Q: What does r²SCAN+U give for Bi1 Ni2 O6 P1 [Cmcm, No. 63]?
A: The conventional cell volume is 480.8 Å³ and the number of formula units Z is 4.

Q: What does r2SCAN give for Mn6 Si5 [Ibam, No. 72]?
A: The volume of the unit cell (Z = 4) is 542.1 Å³.

Task: estimate the r2SCAN result for ZnHfO3 [R3c].
Answer: unit cell volume (hexagonal axes, Z = 6) 346.2 Å³

Task: estimate the PBEsol result for N3 Nb1 Ta2 [P6̄, No. 174].
Answer: volume of the conventional unit cell 67.42 Å³, number of atoms in the cell 6 and volume per atom 11.24 Å³

Task: estimate the r2SCAN result for Ca2CoRu3Si4 [P-4m2].
Answer: volume of the conventional unit cell (10 atoms) 164.1 Å³

Task: estimate the PET-MAD-S 1.6 (machine-learned potential) result for Ba2 Hf1 O6 Ti1 [P4/mmm, No. 123] (remark: doubtful: the cells may differ in a second way, such as a distortion that only some of them made, so their differences needn't come from the stated change).
Answer: cell volume V 136.4 Å³, number of formula units Z 1 and volume per atom 13.64 Å³

Q: What does LDA give for Cu2 Pt1 [Fd3̄m, No. 227]?
A: The cell volume is 290.5 Å³ and the number of formula units Z is 8.

Task: estimate the r2SCAN result for Pd1 Y1 Zn1 [Pnma, No. 62].
Answer: conventional cell volume 232.8 Å³, number of atoms in the cell 12 and volume per atom 19.40 Å³

Q: What does PBEsol give for Se3 Te1 Zn4 [Cm, No. 8]?
A: The unit cell volume is 379.4 Å³, the number of formula units Z is 2 and the volume per atom is 23.71 Å³.

Task: estimate the HSE06 result for Al3 Cu1 Ge2 In3 [P6̄2m, No. 189].
Answer: unit cell volume (9 atoms) 175.7 Å³

Task: estimate the r2SCAN result for C1 Ge7 Sn4 [P3m1, No. 156].
Answer: unit cell volume 298.6 Å³ and number of atoms in the cell 12

Task: estimate the LDA result for γ-InSe [R3m].
Answer: volume of the conventional unit cell (hexagonal axes) 333.5 Å³, number of atoms in the cell 12 and volume per atom 27.79 Å³

Task: estimate the r2SCAN result for AlB2-type zirconium diboride [P6/mmm, No. 191].
Answer: unit cell volume (Z = 1) 30.85 Å³ and volume per atom 10.28 Å³

Task: estimate the MACE-MPA-0 (machine-learned potential) result for C3 Hf1 N3 Zr5 [P3m1, No. 156].
Answer: conventional cell volume 152.1 Å³, number of atoms in the cell 12 and volume per atom 12.68 Å³

Task: estimate the PBEsol result for C1 Cd1 Sc3 [Pm3̄m, No. 221].
Answer: cell volume 91.65 Å³, number of atoms in the cell 5 and volume per atom 18.33 Å³

Task: estimate the r²SCAN+rVV10 result for Ba1 Se3 V1 [Cmc2₁, No. 36].
Answer: cell volume V (Z = 4) 500.2 Å³